r2SCAN shifted to the HSE06 gap gives monoclinic HfO₂ a static index of refraction (electronic only) of 2.06, an ε_inf of 4.26, a real refractive index (589 nm) of 2.10, an optical birefringence (λ → ∞) of 0.070, a refractive-index anisotropy at 589 nm of 0.074 and an Abbe value of 49. Experiment gives HfO2 (monoclinic, P21/c) a refractive index of 1.88 (film, at 630 nm, sputtered 120 min, 410 nm thick, spectrophotometry). Experiment gives HfO2 (phase not stated) an electronic permittivity of 4 (refractive index squared).
r2SCAN shifted to the HSE06 gap predicts that KHC₄O₄Cl₂ (space group P1) has a static index of refraction (electronic only) of 1.70, an ε_inf of 2.89, a real refractive index (589 nm) of 1.73, an optical birefringence (λ → ∞) of 0.247, a refractive-index anisotropy at 589 nm of 0.287 and an Abbe value of 28.
r2SCAN+U shifted to the HSE06 gap gives cubic double perovskite La₂CoFeO₆ a static index of refraction (electronic only) of 2.37, an ε_inf of 5.60, a real refractive index (589 nm) of 2.47, an Abbe value of 17, an E_onset (direct absorption, α = 1/μm) of 3.99 eV and a calculated absorption onset energy minus bandgap of 0.17 eV.
r2SCAN+rVV10 shifted to the HSE06 gap gives Cs₃HTe (space group Pm3̄m) a static index of refraction (electronic only) of 2.01, an ε_inf of 4.05, a real refractive index (589 nm) of 2.14, an Abbe value of 9.9, an E_onset (direct absorption, α = 1/μm) of 3.20 eV and a calculated absorption onset energy minus bandgap of 0.02 eV.
r2SCAN+rVV10 shifted to the HSE06 gap gives WSeS (space group P3̄m1) a static index of refraction (electronic only) of 3.38, an ε_inf of 11.4, a real refractive index (589 nm) of 4.20, an optical birefringence (λ → ∞) of 0.684, a refractive-index anisotropy at 589 nm of 1.523 and an E_onset (direct absorption, α = 1/μm) of 2.11 eV.
r2SCAN shifted to the HSE06 gap predicts that PbFCl-type EuBrF has a static index of refraction (electronic only) of 1.84, an ε_inf of 3.37, a real refractive index (589 nm) of 1.88, an optical birefringence (λ → ∞) of 0.041, a refractive-index anisotropy at 589 nm of 0.048 and an Abbe value of 27.
r2SCAN+rVV10 shifted to the HSE06 gap gives Rb₂InP (space group Amm2) a static index of refraction (electronic only) of 2.88, an ε_inf of 8.27, a real refractive index (589 nm) of 2.63, an optical birefringence (λ → ∞) of 0.592, a refractive-index anisotropy at 589 nm of 0.853 and an E_onset (direct absorption, α = 1/μm) of 0.74 eV.
r2SCAN+U shifted to the HSE06 gap predicts that LaFeWO₆ (space group Pc) has a static index of refraction (electronic only) of 2.27, an ε_inf of 5.16, a real refractive index (589 nm) of 2.38, an optical birefringence (λ → ∞) of 0.015, a refractive-index anisotropy at 589 nm of 0.018 and an Abbe value of 14.
r2SCAN+rVV10 shifted to the HSE06 gap gives Cs₃Hg₂CdCl₉ (space group P3̄m1) a static index of refraction (electronic only) of 1.92, an ε_inf of 3.70, a real refractive index (589 nm) of 2.02, an optical birefringence (λ → ∞) of 0.006, a refractive-index anisotropy at 589 nm of 0.003 and an E_onset (direct absorption, α = 1/μm) of 2.45 eV.
r2SCAN+U shifted to the HSE06 gap gives Zn₂MnTa₂O₈ (space group C2/c) a static index of refraction (electronic only) of 2.07, an ε_inf of 4.29, a real refractive index (589 nm) of 2.12, an optical birefringence (λ → ∞) of 0.032, a refractive-index anisotropy at 589 nm of 0.035 and an Abbe value of 30.
r2SCAN+rVV10 shifted to the HSE06 gap predicts that C₂H₅Cd₂N₅O₈S₂ (space group P1̄) has a static index of refraction (electronic only) of 1.71, an ε_inf of 2.92, a real refractive index (589 nm) of 1.73, an optical birefringence (λ → ∞) of 0.144, a refractive-index anisotropy at 589 nm of 0.154 and an Abbe value of 52.
r2SCAN+rVV10 shifted to the HSE06 gap gives C₁₆H₁₉IO₃S (space group P1̄) a static index of refraction (electronic only) of 1.78, an ε_inf of 3.16, a real refractive index (589 nm) of 1.82, an optical birefringence (λ → ∞) of 0.298, a refractive-index anisotropy at 589 nm of 0.342 and an Abbe value of 25.